Simulation summary

In<sub>4</sub>NP<sub>3</sub> (P3m1); r2SCAN; lowest optical-branch frequency at the BZ center (negative for an imaginary mode) 43.12 cm-1
SrSnO<sub>3</sub> (Pm-3m), at 10 GPa; PBEsol; lowest optical-branch frequency at the BZ center (negative for an imaginary mode) 93.13 cm-1; average high-frequency dielectric constant 4.148; isotropically averaged refractive index n(λ → ∞) 2.037; Δn (n<sub>e</sub> − n<sub>o</sub>) 0.000
PtAl (Pmmn); r2SCAN; lowest optical-branch frequency at the BZ center (negative for an imaginary mode) 45.65 cm-1
hcp Al, +1.2% shear strain between [1-100] and [0001]; HSE06; lowest optical-branch frequency at the BZ center (negative for an imaginary mode) 142.0 cm-1
RaS2 (C2/c), -1.6% biaxial strain in the (001) plane; r2SCAN; lowest optical-branch frequency at the BZ center (negative for an imaginary mode) 50.27 cm-1
NaAlH4 (Cmcm); GAM; lowest optical-branch frequency at the BZ center (negative for an imaginary mode) 74.62 cm-1; average high-frequency dielectric constant 2.580; isotropically averaged refractive index n(λ → ∞) 1.606
Sr<sub>2</sub>RuH<sub>6</sub> (Fm-3m); r2SCAN+D3(BJ)-ATM; lowest optical-branch frequency at the BZ center (negative for an imaginary mode) 138.6 cm-1; average high-frequency dielectric constant 4.027; isotropically averaged refractive index n(λ → ∞) 2.007; Δn (n<sub>e</sub> − n<sub>o</sub>) 0.000
ZrTe<sub>2</sub> (R-3m), -1% biaxial strain in the (0001) plane; HSE06+D3(BJ); lowest optical-branch frequency at the BZ center (negative for an imaginary mode) 104.6 cm-1